Simulation summary

DFT-PBEsol run on Pb₃Ge₂Si in Imm2 finished: conventional cell volume = 367.9 Å³, number of formula units Z = 2
TM run on Ti3HfO in Pm-3m finished: conventional cell volume (5 atoms) = 75.13 Å³
rVV10 run on Ta₂Mo₂Se₅Te₃ in P3m1 finished: conventional cell volume = 289.2 Å³, number of atoms in the cell = 12
DFT (r2SCAN) run on intermetallic W₂Rh₅Pt in Amm2 finished: conventional cell volume = 227.8 Å³, number of formula units Z = 2